{"formula": "monoclinic Rb3SmTm2S6", "sg": "C2/m", "xc": "r2SCAN+rVV10 shifted to the HSE06 gap", "long-wavelength refractive index": 2.15, "ion-clamped dielectric constant": 4.62, "RI at 589 nm": 2.25, "long-wavelength birefringence": 0.086, "Δn(589 nm)": 0.108, "Abbe number": 16}
{"formula": "monoclinic Ca7Mg2N6", "sg": "C2/m", "xc": "r2SCAN shifted to the HSE06 gap", "long-wavelength refractive index": 2.32, "ion-clamped dielectric constant": 5.39, "RI at 589 nm": 2.55, "long-wavelength birefringence": 0.131, "Δn(589 nm)": 0.232, "absorption threshold for vertical transitions at α = 1 μm⁻¹ [eV]": 2.31}
{"formula": "YAlTeO6", "sg": "P-31c", "xc": "r2SCAN shifted to the HSE06 gap", "long-wavelength refractive index": 1.82, "ion-clamped dielectric constant": 3.33, "RI at 589 nm": 1.85, "long-wavelength birefringence": 0.033, "Δn(589 nm)": 0.035, "Abbe number": 54}
{"formula": "monoclinic MnC6N2H4Br2", "sg": "P21", "xc": "r2SCAN+rVV10 shifted to the HSE06 gap", "long-wavelength refractive index": 1.83, "ion-clamped dielectric constant": 3.35, "RI at 589 nm": 1.89, "long-wavelength birefringence": 0.268, "Δn(589 nm)": 0.309, "absorption threshold for vertical transitions at α = 1 μm⁻¹ [eV]": 2.76}
{"formula": "cubic Ag3AuS2", "sg": "I4132", "xc": "r2SCAN shifted to the HSE06 gap", "long-wavelength refractive index": 3.07, "ion-clamped dielectric constant": 9.43, "RI at 589 nm": 3.50, "absorption threshold for vertical transitions at α = 1 μm⁻¹ [eV]": 1.39, "calculated absorption threshold measured from the band-gap energy [eV]": 0.26, "absorption threshold for vertical transitions at α = 10 μm⁻¹ [eV]": 1.96}
{"formula": "Cs2PbCd2S4", "sg": "C2/m", "xc": "r2SCAN+rVV10 shifted to the HSE06 gap", "long-wavelength refractive index": 2.32, "ion-clamped dielectric constant": 5.40, "RI at 589 nm": 2.48, "long-wavelength birefringence": 0.067, "Δn(589 nm)": 0.080, "Abbe number": 11}
{"formula": "orthorhombic LiMnPaSe4", "sg": "Imma", "xc": "r2SCAN+rVV10 shifted to the HSE06 gap", "long-wavelength refractive index": 2.65, "ion-clamped dielectric constant": 7.04, "RI at 589 nm": 3.28, "long-wavelength birefringence": 0.161, "Δn(589 nm)": 0.312, "absorption threshold for vertical transitions at α = 1 μm⁻¹ [eV]": 1.96}
{"formula": "monoclinic ZrTe5", "sg": "Cm", "xc": "r2SCAN+rVV10 shifted to the HSE06 gap", "long-wavelength refractive index": 4.74, "ion-clamped dielectric constant": 22.4, "RI at 589 nm": 3.67, "long-wavelength birefringence": 2.402, "Δn(589 nm)": 0.121, "absorption threshold for vertical transitions at α = 1 μm⁻¹ [eV]": 0.94}
{"formula": "triclinic C9H10BrIO", "sg": "P-1", "xc": "r2SCAN+rVV10 shifted to the HSE06 gap", "long-wavelength refractive index": 1.86, "ion-clamped dielectric constant": 3.48, "RI at 589 nm": 1.92, "long-wavelength birefringence": 0.519, "Δn(589 nm)": 0.600, "Abbe number": 19}
{"formula": "triclinic KCo2PdBr8", "sg": "P-1", "xc": "r2SCAN+U+rVV10 shifted to the HSE06 gap", "long-wavelength refractive index": 2.39, "ion-clamped dielectric constant": 5.69, "RI at 589 nm": 2.43, "long-wavelength birefringence": 0.156, "Δn(589 nm)": 0.381, "absorption threshold for vertical transitions at α = 1 μm⁻¹ [eV]": 1.19}
{"formula": "monoclinic Rb3Ce2InSe6", "sg": "C2/m", "xc": "r2SCAN+rVV10 shifted to the HSE06 gap", "long-wavelength refractive index": 2.14, "ion-clamped dielectric constant": 4.58, "RI at 589 nm": 2.23, "long-wavelength birefringence": 0.113, "Δn(589 nm)": 0.146, "absorption threshold for vertical transitions at α = 1 μm⁻¹ [eV]": 3.93}
{"formula": "trigonal Ba2Mg12Ge7", "sg": "P-3", "xc": "r2SCAN shifted to the HSE06 gap", "long-wavelength refractive index": 4.46, "ion-clamped dielectric constant": 19.9, "RI at 589 nm": 5.18, "long-wavelength birefringence": 0.166, "Δn(589 nm)": 0.002, "absorption threshold for vertical transitions at α = 1 μm⁻¹ [eV]": 0.69}
{"formula": "orthorhombic Nb2Ni3S8", "sg": "Pbam", "xc": "r2SCAN shifted to the HSE06 gap", "long-wavelength refractive index": 3.70, "ion-clamped dielectric constant": 13.7, "RI at 589 nm": 3.64, "long-wavelength birefringence": 0.221, "Δn(589 nm)": 0.824, "absorption threshold for vertical transitions at α = 1 μm⁻¹ [eV]": 1.07}
{"formula": "orthorhombic C5H7N3", "sg": "P212121", "xc": "r2SCAN+rVV10 shifted to the HSE06 gap", "long-wavelength refractive index": 1.85, "ion-clamped dielectric constant": 3.42, "RI at 589 nm": 1.91, "long-wavelength birefringence": 0.412, "Δn(589 nm)": 0.477, "Abbe number": 18}
{"formula": "triclinic V4O3F9", "sg": "P1", "xc": "r2SCAN+U shifted to the HSE06 gap", "long-wavelength refractive index": 1.80, "ion-clamped dielectric constant": 3.25, "RI at 589 nm": 1.87, "long-wavelength birefringence": 0.286, "Δn(589 nm)": 0.365, "Abbe number": 12}
{"formula": "monoclinic C12H12Cl4N2O4", "sg": "C2/c", "xc": "r2SCAN+rVV10 shifted to the HSE06 gap", "long-wavelength refractive index": 1.72, "ion-clamped dielectric constant": 2.96, "RI at 589 nm": 1.75, "long-wavelength birefringence": 0.103, "Δn(589 nm)": 0.115, "Abbe number": 35}
{"formula": "MgVF4", "sg": "Cmmm", "xc": "r2SCAN+U shifted to the HSE06 gap", "long-wavelength refractive index": 1.47, "ion-clamped dielectric constant": 2.16, "RI at 589 nm": 1.48, "long-wavelength birefringence": 0.036, "Δn(589 nm)": 0.039, "Abbe number": 81}
{"formula": "monoclinic MnGe2F6", "sg": "P21/c", "xc": "r2SCAN+U shifted to the HSE06 gap", "long-wavelength refractive index": 1.60, "ion-clamped dielectric constant": 2.54, "RI at 589 nm": 1.62, "long-wavelength birefringence": 0.102, "Δn(589 nm)": 0.120, "Abbe number": 31}
{"formula": "rhombohedral KCmO2", "sg": "R-3m", "xc": "r2SCAN shifted to the HSE06 gap", "long-wavelength refractive index": 1.93, "ion-clamped dielectric constant": 3.74, "RI at 589 nm": 1.98, "long-wavelength birefringence": 0.119, "Δn(589 nm)": 0.135, "Abbe number": 28}
{"formula": "orthorhombic Cs2LiMnS4", "sg": "Fddd", "xc": "r2SCAN+rVV10 shifted to the HSE06 gap", "long-wavelength refractive index": 2.25, "ion-clamped dielectric constant": 5.08, "RI at 589 nm": 2.67, "long-wavelength birefringence": 0.056, "Δn(589 nm)": 0.660, "absorption threshold for vertical transitions at α = 1 μm⁻¹ [eV]": 1.93}
{"formula": "monoclinic RuSe2", "sg": "C2/m", "xc": "r2SCAN+rVV10 shifted to the HSE06 gap", "long-wavelength refractive index": 4.07, "ion-clamped dielectric constant": 16.6, "RI at 589 nm": 4.07, "long-wavelength birefringence": 0.766, "Δn(589 nm)": 1.299, "absorption threshold for vertical transitions at α = 1 μm⁻¹ [eV]": 1.01}
{"formula": "monoclinic LiEu2RuO6", "sg": "P21/c", "xc": "r2SCAN shifted to the HSE06 gap", "long-wavelength refractive index": 2.50, "ion-clamped dielectric constant": 6.23, "RI at 589 nm": 2.85, "long-wavelength birefringence": 0.257, "Δn(589 nm)": 0.534, "absorption threshold for vertical transitions at α = 1 μm⁻¹ [eV]": 2.55}
{"formula": "orthorhombic NH4FeMo2O8", "sg": "Pnma", "xc": "r2SCAN+U shifted to the HSE06 gap", "long-wavelength refractive index": 2.00, "ion-clamped dielectric constant": 4.00, "RI at 589 nm": 2.06, "long-wavelength birefringence": 0.027, "Δn(589 nm)": 0.026, "Abbe number": 21}
{"formula": "orthorhombic Sr2Si", "xc": "r2SCAN shifted to the HSE06 gap", "long-wavelength refractive index": 3.52, "ion-clamped dielectric constant": 12.4, "RI at 589 nm": 4.17, "long-wavelength birefringence": 0.041, "Δn(589 nm)": 0.733, "absorption threshold for vertical transitions at α = 1 μm⁻¹ [eV]": 0.84}
{"formula": "tetragonal Ac2CuO4", "sg": "I4/mmm", "xc": "r2SCAN shifted to the HSE06 gap", "long-wavelength refractive index": 2.30, "ion-clamped dielectric constant": 5.30, "RI at 589 nm": 2.69, "long-wavelength birefringence": 0.447, "Δn(589 nm)": 0.703, "absorption threshold for vertical transitions at α = 1 μm⁻¹ [eV]": 2.15}
{"formula": "orthorhombic BiF3", "sg": "Imm2", "xc": "r2SCAN shifted to the HSE06 gap + spin-orbit coupling", "long-wavelength refractive index": 1.83, "ion-clamped dielectric constant": 3.36, "RI at 589 nm": 1.87, "long-wavelength birefringence": 0.085, "Δn(589 nm)": 0.091, "Abbe number": 35, "measured": "BiF3 (cubic, Fm-3m): refractive index = 1.74 (at 589 nm)"}
{"formula": "In2Te2S", "sg": "Imm2", "xc": "r2SCAN+rVV10 shifted to the HSE06 gap", "long-wavelength refractive index": 2.80, "ion-clamped dielectric constant": 7.85, "RI at 589 nm": 3.30, "long-wavelength birefringence": 0.146, "Δn(589 nm)": 0.144, "absorption threshold for vertical transitions at α = 1 μm⁻¹ [eV]": 1.88}
{"formula": "orthorhombic K5Li2PrF10", "sg": "Pnma", "xc": "r2SCAN shifted to the HSE06 gap", "long-wavelength refractive index": 1.43, "ion-clamped dielectric constant": 2.06, "RI at 589 nm": 1.44, "long-wavelength birefringence": 0.002, "Δn(589 nm)": 0.002, "Abbe number": 100}
{"formula": "trigonal ordered MgTe0.8Se0.2", "sg": "P3m1", "xc": "r2SCAN+rVV10 shifted to the HSE06 gap", "long-wavelength refractive index": 2.24, "ion-clamped dielectric constant": 5.03, "RI at 589 nm": 2.37, "long-wavelength birefringence": 0.024, "Δn(589 nm)": 0.034, "absorption threshold for vertical transitions at α = 1 μm⁻¹ [eV]": 3.04}
{"formula": "cubic Ag3Sn2Si3P6", "sg": "I-43m", "xc": "r2SCAN shifted to the HSE06 gap", "long-wavelength refractive index": 4.39, "ion-clamped dielectric constant": 19.3, "RI at 589 nm": 4.07, "absorption threshold for vertical transitions at α = 1 μm⁻¹ [eV]": 0.55, "calculated absorption threshold measured from the band-gap energy [eV]": 0.04, "absorption threshold for vertical transitions at α = 10 μm⁻¹ [eV]": 0.90}
{"formula": "Ag4SF", "sg": "P-1", "xc": "r2SCAN shifted to the HSE06 gap", "long-wavelength refractive index": 3.26, "ion-clamped dielectric constant": 10.6, "RI at 589 nm": 3.45, "long-wavelength birefringence": 0.410, "Δn(589 nm)": 1.990, "absorption threshold for vertical transitions at α = 1 μm⁻¹ [eV]": 1.14}
{"formula": "C12H9BrN4O", "sg": "P-1", "xc": "r2SCAN+rVV10 shifted to the HSE06 gap", "long-wavelength refractive index": 1.93, "ion-clamped dielectric constant": 3.73, "RI at 589 nm": 2.05, "long-wavelength birefringence": 0.748, "Δn(589 nm)": 0.961, "absorption threshold for vertical transitions at α = 1 μm⁻¹ [eV]": 3.15}